First-principles data

When an iron-on-gallium substitution in GaAl₂Sb₃ (space group Cc, #9) is calculated with HSE06 hybrid DFT, the (0/-) acceptor level above the valence band is 0.25 eV and the (0/-) acceptor level below the conduction band is 1.34 eV.

We ran r2SCAN meta-GGA on Sc₂V₃Si₄ (space group P2₁/c, #14) and found that its zz component of the Sc electric-field-gradient tensor in its principal axis system is -1.24 ×10²¹ V/m², its EFG asymmetry parameter η at the Sc site is 0.74, its absolute value of eQV_zz/h at the scandium nucleus is 6.59 MHz and its highest NQR transition frequency for Sc is 1.33 MHz.

We ran r2SCAN meta-GGA on Sc₄HfCu₅ (space group P4/mmm, #123) and found that its worst-axis ρ0λ is 13.6 ×10⁻¹⁶ Ω m² and its degree of transport spin polarisation is -10 %.

We ran r2SCAN + SOC on Zn₃In₂S₆ (space group P3m1, #156) and found that its spin splitting of the valence band is 0.00 meV, its spin-splitting energy ΔE (CB) is 0.00 meV and its conduction band spin splitting parameter αc is 0.10 eV Å.

We ran r2SCAN+rVV10 on a film of fcc Au(100) on cubic BaZrO₃(100) and found that its minimum distance across the interface d_min is 2.55 angstrom and its dipole-induced potential shift at the interface is 1.50 eV.

When ScFe₂Pd₉ (space group P4/mmm, #123) is calculated with r2SCAN meta-GGA, the formation energy per atom is -0.38 eV atom⁻¹.

When Fe₅Al₃ (space group Im3̄m, #229) is calculated with DFT-LDA, the cell volume per atom is 10.9 Å^3/atom.

When BaNiAs₂ (space group Cmcm, #63) is calculated with SevenNet-l3i5 (machine-learned potential), the cell volume per atom is 21.8 Å^3/atom.

When MgPd5Bi (space group P4/mmm) is calculated with r2SCAN meta-GGA, the 400–700 nm absorption cross section per volume of a sphere in water in the small-particle limit is 16 μm²/μm³ and the 700–1350 nm absorption cross section per volume of a sphere in water in the small-particle limit is 4.1 μm²/μm³.

We ran HSE06 hybrid DFT on Al₄SnTe₇ (space group Pmn2₁, #31) and found that its calculated band gap is 2.15 eV.

We ran r2SCAN meta-GGA on phenakite-type FLiBe (at a temperature of 600 K) and found that its ω at 50% κph accumulation (100 nm grains) is 57 cm-1 and its ω at 90% κph accumulation (100 nm grains) is 215 cm-1.

We ran r2SCAN + SOC on Sb₂SeS₂ (space group C2/m, #12) (remark: The undoped crystal's own electrons and holes change the coefficient by 10 μV/K or more up to 10¹⁸ per cm³ at 900 K, and the second set's often at heavier doping and lower temperature too. Those values hang on the gap, and on giving electrons and holes the same relaxation time. r2SCAN usually makes a gap too narrow. HSE06 gives these bands a gap of 1.36 eV) and found that its intrinsic electron or hole concentration at 600 K is 3.1e+15 cm⁻³ and its intrinsic electron or hole concentration at 900 K is 2.2e+17 cm⁻³.

When Pt₂NiGa (space group I4/mmm, #139) is calculated with r2SCAN meta-GGA, the compression modulus is 217 GPa.

When EuPtSb (space group Pnma, #62) is calculated with r2SCAN meta-GGA, the compression modulus is 91 GPa.

When Tb₆Mg₂₃ (space group Fm3̄m, #225) is calculated with r2SCAN meta-GGA, the cell volume per atom is 24.8 Å^3/atom.

When C₂₄H₂₀I₂N₄O₁₀ (space group P1̄, #2) is calculated with HSE06 hybrid DFT, the calculated band gap is 2.20 eV.